DFT results

| crystal | space group | method | result |
|---|---|---|---|
| tetragonal NiRhSi2 | P4mm | DFT (r2SCAN) | principal EFG component Vzz at the Ni site -1.12 ×10²¹ V/m²; Ni-site field-gradient asymmetry parameter 0.00; magnitude of e²qQ/h at the Ni site 4.38 MHz; highest ν_NQR(Ni) 2.19 MHz; principal EFG component Vzz at the Rh site -4.38 ×10²¹ V/m²; Rh-site field-gradient asymmetry parameter 0.00 |
| tetragonal Cs4VCl6 | P4/mnc | r2SCAN+U+rVV10 | principal EFG component Vzz at the Cs site -12.5 ×10²¹ V/m²; Cs-site field-gradient asymmetry parameter 0.25; magnitude of e²qQ/h at the Cs site 1.03 MHz; highest ν_NQR(Cs) 0.220 MHz; principal EFG component Vzz at the V site -2.10 ×10²¹ V/m²; V-site field-gradient asymmetry parameter 0.00 |
| monoclinic In7Sn4Bi | C2/m | DFT (r2SCAN) | principal EFG component Vzz at the Bi site -20.1 ×10²¹ V/m²; Bi-site field-gradient asymmetry parameter 0.30; magnitude of e²qQ/h at the Bi site 205 MHz; highest ν_NQR(Bi) 34.0 MHz |
| cubic Be4B6O12Se | I-43m | DFT (r2SCAN) | principal EFG component Vzz at the Se site 0.00 ×10²¹ V/m² |